DFT results

Crystal	Space group	System	Functional	Remark	Result
β-trigermanium tetranitride	P6$_{3}$/m, No. 176	Ga substituting for Ge	r2SCAN with HSE06 band edges	further charges may be stable	emission width at 300 K (electron capture at charge 0) 0.53 eV
Ba$_{2}$TiO$_{4}$ (dibarium titanate)	P2$_{1}$/c, No. 14	F substituting for O, 4e site (0.28, 0.01, 0.57)	r2SCAN with HSE06 band edges	further charges may be stable	emission width at 300 K (hole capture at charge 0) 0.74 eV
ordered Mg$_{0.8}$Cd$_{0.2}$S	I-4m2, No. 119	vacant Mg site, 4e site (0, 0, 0.4)	r2SCAN with HSE06 band edges	further charges may be stable	emission width at 300 K (electron capture at charge -1) 0.45 eV
ordered Mg$_{0.25}$Hg$_{0.25}$Zn$_{0.5}$S	I-42m, No. 121	Li substituting for Hg	r2SCAN with HSE06 band edges	further charges may be stable	emission width at 300 K (electron capture at charge 0) 0.50 eV
FeSbS	P21/c	Br on S's site	r2SCAN with HSE06 band edges	-	emission width at 300 K (hole capture at charge 0) 0.22 eV
orthorhombic aluminium molybdate	-	Si substituting for Al	r2SCAN with HSE06 band edges	further charges may be stable	emission width at 300 K (hole capture at charge 0) 0.77 eV
Be2SnGeAs4	I-4	O on As's site	r2SCAN with HSE06 band edges	-	emission width at 300 K (electron capture at charge 0) 0.41 eV
cubic barium metastannate	Pm-3m, No. 221	vacant O site	DD-RSH-CAM	further charges may be stable	emission width at 300 K (hole capture at charge +1) 0.58 eV
Ca$_{2}$Ba$_{3}$Si$_{2}$N$_{6}$	C2/c, No. 15	Al substituting for Si	r2SCAN with HSE06 band edges	-	emission width at 300 K (electron capture at charge 0) 0.38 eV
WSrBa$_{2}$O$_{6}$	R-3, No. 148	La substituting for Ba	r2SCAN with HSE06 band edges	further charges may be stable	emission width at 300 K (hole capture at charge 0) 0.65 eV
wurtzite-stannite CZGeS	Pmn2$_{1}$, No. 31	Ge-on-Zn antisite defect	r2SCAN with HSE06 band edges	further charges may be stable	emission width at 300 K (electron capture at charge +1) 0.31 eV
SnGa$_{4}$S$_{7}$	Pc, No. 7	Sb substituting for Sn	r2SCAN with HSE06 band edges	-	emission width at 300 K (hole capture at charge 0) 0.54 eV
Sn$_{2}$CaF$_{6}$	P-1, No. 2	O substituting for F, site multiplicity 2, Wyckoff letter i, coordinates 0.41, 0.94, 0.11	r2SCAN+rVV10 with HSE06 band edges	-	emission width at 300 K (electron capture at charge 0) 0.69 eV
Na$_{3}$SbO$_{3}$	I-43m, No. 217	F substituting for O	r2SCAN with HSE06 band edges	-	emission width at 300 K (electron capture at charge +1) 0.61 eV
W$_{2}$CuBiO$_{8}$	P-1, No. 2	F substituting for O, site multiplicity 2, Wyckoff letter i, coordinates 0.5, 0.73, 0.92	r2SCAN with HSE06 band edges	further charges may be stable	emission width at 300 K (hole capture at charge 0) 0.53 eV
SiSe$_{2}$ (silicon(IV) selenide)	P2$_{1}$/c, No. 14	Br substituting for Se, 4e site (0.49, 0.19, 0.73)	r2SCAN+rVV10 with HSE06 band edges	-	emission width at 300 K (hole capture at charge 0) 0.52 eV
CuPdSbS3	P212121	Te on Sb's site	r2SCAN with HSE06 band edges	-	emission width at 300 K (hole capture at charge 0) 0.28 eV
TaBi$_{3}$O$_{7}$	P-1, No. 2	W substituting for Ta, 1b position, fractional coordinates 0, 0, 0.5	r2SCAN with HSE06 band edges	further charges may be stable	emission width at 300 K (hole capture at charge 0) 0.61 eV
ordered Mg$_{0.5}$Zn$_{0.5}$Se	Pmc2$_{1}$, No. 26	Li substituting for Mg	r2SCAN+rVV10 with HSE06 band edges	further charges may be stable	emission width at 300 K (electron capture at charge 0) 0.35 eV
ferroelectric orthorhombic hafnium(IV) oxide	-	Ta substituting for Hf	r2SCAN with HSE06 band edges	further charges may be stable	emission width at 300 K (hole capture at charge 0) 0.65 eV
Ca$_{3}$Al$_{2}$O$_{6}$ (C3A)	I4/mmm, No. 139	N substituting for O, 4e site (0, 0, 0.3)	r2SCAN with HSE06 band edges	-	emission width at 300 K (electron capture at charge 0) 0.69 eV
GaZnON	Pca2$_{1}$, No. 29	vacant Ga site	r2SCAN with HSE06 band edges	further charges may be stable	emission width at 300 K (electron capture at charge +3) 0.55 eV
tetragonal strontium magnesium molybdenum oxide	-	F substituting for O, 8h site at (0.22, 0.29, 0)	r2SCAN with HSE06 band edges	further charges may be stable	emission width at 300 K (hole capture at charge 0) 0.64 eV
Au$_{2}$SrO$_{4}$	I4$_{1}$/a, No. 88	Au-on-Sr antisite defect	r2SCAN with HSE06 band edges	-	emission width at 300 K (hole capture at charge -1) 0.28 eV
CsBiF$_{6}$ (caesium hexafluorobismuthate)	R-3, No. 148	F self-interstitial	r2SCAN with HSE06 band edges	-	emission width at 300 K (hole capture at charge -1) 0.58 eV
NaGaO$_{2}$ (sodium metagallate)	Pna2$_{1}$, No. 33	vacant O site, site 4a: 0.04 0.59 0.36	r2SCAN with HSE06 band edges	further charges may be stable	emission width at 300 K (electron capture at charge +2) 0.67 eV
ferroelectric lithium metaniobate	-	Al substituting for Li	HSE06 hybrid DFT	further charges may be stable	emission width at 300 K (hole capture at charge +1) 0.60 eV
Sr2BiScO6	P21/c	Sc on Bi's site	r2SCAN with HSE06 band edges	-	emission width at 300 K (electron capture at charge -1) 0.60 eV
Ga2GeO5	Cmcm	Ge vacancy	r2SCAN with HSE06 band edges	-	emission width at 300 K (hole capture at charge -2) 0.73 eV
Ag$_{2}$PSe$_{3}$ (silver hexaselenohypodiphosphate)	P2$_{1}$2$_{1}$2$_{1}$, No. 19	S substituting for Se, site 4a: 0.24 0.2 0.79	r2SCAN with HSE06 band edges	further charges may be stable	emission width at 300 K (hole capture at charge -2) 0.54 eV
PdLi$_{2}$O$_{2}$	Immm, No. 71	O self-interstitial	r2SCAN with HSE06 band edges	further charges may be stable	emission width at 300 K (hole capture at charge -1) 0.43 eV
ScY$_{3}$O$_{6}$	R-3, No. 148	Mg substituting for Sc, site 3a: 0 0 0	r2SCAN with HSE06 band edges	-	emission width at 300 K (electron capture at charge 0) 0.66 eV